DFT results

formula	theory	remark	result
BP doped to 10^18.25 cm⁻³ with germanium and grown at 1100 °C with the anion chemical potential a fraction 1 of the way from the anion-poor to the anion-rich limit	VASP (PBEsol with hybrid band edges)	-	log10 of the holes per cm³ 16.12; acceptor level 0.104 eV; log10 of the compensating charge per cm³ 17.94; supersaturation 0.582 eV
SnO doped to 10^18.15 cm⁻³ with sodium, grown at 325 °C in 10^−2.5 bar of hydrogen with the anion chemical potential a fraction 1 of the way from the anion-poor to the anion-rich limit, and subsequently annealed at 275 °C	VASP (PBEsol with hybrid band edges)	hydrogen from H2 or its compound with the anion, whichever gives it the lower chemical potential	log10 of the holes per cm³ 18.09
boron-doped silicon with a dopant concentration of 10^19.1 cm⁻³, grown at 1000 °C under a hydrogen partial pressure of 10^−2.5 bar and subsequently annealed at 400 °C	VASP (PBEsol with hybrid band edges)	-	log10 of the holes per cm³ 19.10; log10 of the solubility per cm³ 19.59; supersaturation -0.217 eV
ZnTe, doped with 10^16 cm⁻³ Ag, grown at 850 °C with anion share 1 and 10^−1 bar of hydrogen, annealed at 500 °C	VASP (PBEsol)	-	log10 of the holes per cm³ 19.19; acceptor level 0.0579 eV; log10 of the compensating charge per cm³ 13.92; supersaturation -1.27 eV
aluminum-doped 4H-SiC with a doping concentration of 10^19.58 cm⁻³, grown at 1950 °C, an anion share of 0.5 and a hydrogen pressure of 10^−1 bar	HSE06 defect energies in mass action	hydrogen from H2 or its compound with the anion, whichever gives it the lower chemical potential	log10 of the holes per cm³ 18.40; log10 of the compensating charge per cm³ 16.37; supersaturation -0.281 eV
GaAs, doped with 10^19.6 cm⁻³ Be, grown at 850 °C with anion share 0.58	our DFT code (r2SCAN)	-	log10 of the holes per cm³ 19.60; acceptor level 0.0202 eV; log10 of the solubility per cm³ 20.75; supersaturation -0.640 eV
4H polytype of SiC containing 10^18.3 Al dopant atoms/cm³ after 2000 °C growth in a 10^−1 bar hydrogen ambient with anion share 0.5 followed by annealing at 1200 °C	VASP (PBEsol with hybrid band edges)	hydrogen from H2 or its compound with the anion, whichever gives it the lower chemical potential	log10 of the holes per cm³ 16.07; acceptor level 0.354 eV; log10 of the compensating charge per cm³ 15.09; log10 of the solubility per cm³ 20.01; supersaturation -1.29 eV
CuI, doped with 10^16 cm⁻³ Na, grown at 350 °C with anion share 0.74	VASP (PBEsol with hybrid band edges)	-	log10 of the holes per cm³ 19.13; acceptor level 0.150 eV; log10 of the solubility per cm³ 17.27; supersaturation -0.157 eV
GaP, doped with 10^17.24 cm⁻³ Zn, grown at 650 °C with anion share 0.5	our DFT code (r2SCAN)	-	log10 of the holes per cm³ 17.20; supersaturation -0.907 eV
GaAs, doped with 10^19.15 cm⁻³ Zn, grown at 850 °C with anion share 0.55	our DFT code (r2SCAN)	-	log10 of the holes per cm³ 19.15; acceptor level 0.0222 eV; supersaturation -0.774 eV
ZnSe doped to 10^17.7 cm⁻³ with lithium and grown at 650 °C in 10^0 bar of hydrogen with the anion chemical potential a fraction 1 of the way from the anion-poor to the anion-rich limit	VASP (PBEsol)	-	log10 of the holes per cm³ 17.55; log10 of the compensating charge per cm³ 13.58; supersaturation -0.711 eV
WSe$_2$ doped to 10^17.5 cm⁻³ with arsenic and grown at 1025 °C with the anion chemical potential a fraction 0.25 of the way from the anion-poor to the anion-rich limit	VASP (PBEsol)	-	log10 of the holes per cm³ 17.37; acceptor level 0.0789 eV; supersaturation -0.776 eV
GaSb, doped with 10^19.33 cm⁻³ Zn, grown at 700 °C with anion share 1	VASP (PBEsol with hybrid band edges)	-	log10 of the holes per cm³ 19.33; log10 of the compensating charge per cm³ 16.58; supersaturation -0.615 eV
GaP with a GaAs content of 35% and beryllium doping of 10^19.25 cm⁻³, for a growth temperature of 1000 °C and an anion share of 0.45	VASP (PBEsol with hybrid band edges)	-	log10 of the holes per cm³ 19.24; log10 of the compensating charge per cm³ 17.05; supersaturation -0.306 eV
SnS doped to 10^20.03 cm⁻³ with sodium and grown at 700 °C with the anion chemical potential a fraction 1 of the way from the anion-poor to the anion-rich limit	VASP (PBEsol with hybrid band edges)	-	log10 of the holes per cm³ 20.10; log10 of the compensating charge per cm³ 15.52; supersaturation -0.247 eV
InP doped to 10^17 cm⁻³ with magnesium and grown at 700 °C with the anion chemical potential a fraction 0.7 of the way from the anion-poor to the anion-rich limit	our DFT code (r2SCAN)	-	log10 of the holes per cm³ 16.98; supersaturation -0.651 eV
magnesium-doped GaSb containing 40 mol% AlSb, with a dopant concentration of 10^18.6 cm⁻³, after growth in 10^−3 bar of hydrogen at 450 °C and anion share 0.5 followed by annealing at 350 °C	VASP (PBEsol with hybrid band edges)	-	log10 of the holes per cm³ 18.60; acceptor level 0.0178 eV; log10 of the compensating charge per cm³ 16.08; supersaturation 0.0752 eV
Cu2O, doped with 10^15.8 cm⁻³ N, grown at 1100 °C with anion share 1 and 10^−2 bar of hydrogen, annealed at 775 °C	VASP (PBEsol)	hydrogen from H2 or its compound with the anion, whichever gives it the lower chemical potential	log10 of the holes per cm³ 20.81; log10 of the solubility per cm³ 16.62; supersaturation -0.223 eV
ZnTe doped to 10^20.7 cm⁻³ with copper and grown at 1000 °C with the anion chemical potential a fraction 1 of the way from the anion-poor to the anion-rich limit	VASP (PBEsol)	-	log10 of the holes per cm³ 20.66; log10 of the compensating charge per cm³ 18.42; log10 of the solubility per cm³ 20.63; supersaturation 0.0394 eV
CuI with a CuBr content of 20% and lithium doping of 10^16.5 cm⁻³, for a growth temperature of 280 °C and an anion share of 1	HSE (33% exact exchange) defect energies in mass action	-	log10 of the holes per cm³ 20.61; log10 of the compensating charge per cm³ 12.23
WS$_2$ doped to 10^20.6 cm⁻³ with niobium and grown at 675 °C with the anion chemical potential a fraction 0.1 of the way from the anion-poor to the anion-rich limit	our DFT code (r2SCAN)	-	log10 of the holes per cm³ 20.60; supersaturation 0.333 eV
SnSe doped to 10^17.5 cm⁻³ with sodium and grown at 400 °C with the anion chemical potential a fraction 1 of the way from the anion-poor to the anion-rich limit	VASP (PBEsol with hybrid band edges)	-	log10 of the holes per cm³ 18.58; log10 of the compensating charge per cm³ 12.62; supersaturation -0.473 eV
GaSe:Cd,O ([Cd] = 10^18.3 cm⁻³, [O] = 10^20.3 cm⁻³) grown at 900 °C with anion share 1	our DFT code (r2SCAN)	-	log10 of the holes per cm³ 17.70; acceptor level 0.124 eV; log10 of the solubility per cm³ 18.03; supersaturation 0.257 eV
GaP, doped with 10^19.7 cm⁻³ Zn, grown at 1000 °C with anion share 0.6	our DFT code (r2SCAN)	-	log10 of the holes per cm³ 19.70; log10 of the compensating charge per cm³ 15.08; supersaturation -0.374 eV